When InGaAl2S6 in #8 is calculated with GGA-PBE, the volume of the conventional unit cell (20 atoms) is 414.7 Å³.
When C10H8BrN3O2 in #2 is calculated with r2SCAN+rVV10, the unit-cell volume is 492.0 Å³ and the number of atoms in the cell is 48.
We ran MACE-MPA-0+D3(BJ) (machine-learned potential) on indium antimonide and found that its unit cell volume is 278.0 Å³, its number of atoms in the cell is 8 and its volume per atom is 34.75 Å³.
When kyawthuite (bismuth antimonate) in #15 is calculated with r²SCAN, the conventional cell volume (24 atoms) is 316.1 Å³.
We ran GGA-PBEsol on HfVO4 in #65 and found that its unit cell volume (12 atoms) is 132.5 Å³.
When Cd5SSeTe3 in R3m is calculated with r²SCAN, the unit cell volume (hexagonal axes, 30 atoms) is 956.0 Å³.
When TiPd2 in #139 is calculated with r²SCAN, the unit cell volume is 91.34 Å³, the number of atoms in the cell is 6 and the volume per atom is 15.22 Å³.
We ran r2SCAN+rVV10 on Ba6AsTe2I3 in #12 and found that its unit cell volume is 1004 Å³ and its number of formula units Z is 2.
When BaO4 in #15 is calculated with r²SCAN, the cell volume (20 atoms) is 280.9 Å³.
When Ni8Fe3S12 in P-31m is calculated with r²SCAN, the unit cell volume is 338.3 Å³ and the number of atoms in the cell is 23.
When hafnium monoxide in #189 is calculated with GGA-PBEsol, the unit cell volume (6 atoms) is 73.49 Å³.
We ran r²SCAN on CaPb2Sn in #123 and found that its cell volume V is 114.9 Å³ and its number of atoms in the cell is 4.